DFT results

DFT-r2SCAN run on NaSmP2S6 (space group P2_1/c) finished: formation energy = -1.1 eV/atom
r2SCAN+rVV10 run on CHCuN7 (space group P2_12_12_1) finished: nearest neighbours (C–H) = 1.08 Å, nearest neighbours (N–N) = 1.14 Å, nearest neighbours (C–N) = 1.33 Å, nearest neighbours (Cu–N) = 1.96 Å
DFT (LDA) run on WRh4Pt4(001) surface (space group I4/mmm), thickness t = 3.9 Å finished: calculated band gap = 0.0 eV
r2SCAN+rVV10 run on C9H7NaO7 (space group P-1) finished: mean Bader basin volume (Na) = 8.4 Å³, mean Bader basin volume (H) = 3.4 Å³, mean Bader basin volume (C) = 8.3 Å³, mean Bader basin volume (O) = 17.1 Å³
SOGGA run on Ca2CdZnSe4 (space group Pmm2) finished: volume = 29 Å³/atom
WC run on Sr2NiCuSb2 (space group P-6m2) finished: density of states within about 0.2 eV of the Fermi level = 0.558 states/eV per atom
DFT-r2SCAN run on glassy Si3N4, substitutional Pd impurity at the Si site, Δμ_Pd = 0 (fcc Pd), Δμ_Si = 0 (elemental Si), EF − E_VBM = 0, site average (remark: the same calculation in HSE06 failed its lab check in oxides; a learned potential made the glass) finished: formation energy (charge +1) = 6.35 eV, formation energy (charge 0) = 6.28 eV, formation energy (charge -1) = 6.87 eV, formation energy (charge -2) = 8.29 eV, formation energy (charge -3) = 10.82 eV
DFT-r2SCAN run on Ti2GaC (space group R-3m), neutral vacant C site, supercell of 28 atoms finished: density of states within about 0.4 eV of the Fermi level = 0.484 states/eV per atom
r2SCAN+rVV10 run on GeSiSe3 (space group C2/m), T/K = 300 finished: frequency below which heat is carried (50%) = 54 cm-1, frequency below which heat is carried (90%) = 134 cm-1
DFT-HSE06 run on HfTa8Pt8AuGa9 (space group P31m) finished: calculated band gap = 1.6 eV
r2SCAN+rVV10 with HSE06 band edges run on BaAu2SnS4 (space group C222_1), vacant Au site (remark: further charges may be stable) finished: transition level above valence band (0/-1) = 0.31 eV, transition level below conduction band (0/-1) = 1.17 eV
DFT-r2SCAN run on Sc2Ni6B (space group R-3m) finished: permittivity at 633 nm (ε1) = -4.7, permittivity at 633 nm (ε2) = 25